Computed values

compound  space group  functional  average distance between Ru and its 12 nearest neighbours [angstrom]
Ti₃CoRu₂Si₃  Amm2, No. 38  r²SCAN  2.696